Calculated properties

r²SCAN predicts that BaLaInO4 [P21/c] has a K0 of 109 GPa.

r²SCAN+U gives Al2Co3O12Si3 [Ia-3d] a K0 of 187 GPa.

r²SCAN predicts that Ba2Ge4Pd5 [Cmce] has a K0 of 84 GPa.

r²SCAN predicts that Ca2SnZn6 [P-3m1] has a K0 of 59 GPa.

GGA-PBEsol gives AgFRaS [P4/nmm] a K0 of 59 GPa.

PET-MAD-S 1.6 (machine-learned potential) gives CuInLaSr [F-43m] a K0 of 40 GPa.

r²SCAN predicts that TaNb4C4 [I4/m] has a K0 of 262 GPa.

r²SCAN gives Cl3LiPb [R3c] a K0 of 21 GPa.

GGA-PBEsol gives HgMg3S3Se [Amm2] (using the Cd3HgS3Se cell parameters) a K0 of 42 GPa.

MACE-MPA-0 (machine-learned potential) gives B4C2Ni3RhY2 [C222] a K0 of 172 GPa.

r²SCAN predicts that Ta2NbMo [P4/mmm] has a K0 of 208 GPa.

r²SCAN gives IrMo2Ti8 [C2/m] a K0 of 152 GPa.

r²SCAN gives As2Cu2LaSr [P-3m1] a K0 of 76 GPa.

r²SCAN gives MoTa7 [Cmmm] a K0 of 210 GPa.

r²SCAN gives CuLaSi3Sr [Fmmm] a K0 of 79 GPa.

GGA-PBEsol predicts that MoCo2 [Fd-3m] has a K0 of 271 GPa.

r²SCAN+rVV10 gives Bi2GeLa4 [I-42d] a K0 of 50 GPa.

GGA-PBEsol predicts that RbLi2InCl6 [R-3] has a K0 of 16 GPa.

r²SCAN+U predicts that Ni4O8Sr [R-3m] has a K0 of 102 GPa.

EAM (force field) predicts that AlAu5 [P-62m] has a K0 of 143 GPa.

r²SCAN predicts that Cu3SiY2 [Pmm2] has a K0 of 91 GPa.

r²SCAN predicts that TeTi3 [I-4] has a K0 of 117 GPa.

r²SCAN gives B2Fe2Zr [I4/mmm] a K0 of 222 GPa.

SevenNet-0 (machine-learned potential) predicts that NiPdPtTa [P4/nmm] ((1+1) SL) has a K0 of 206 GPa.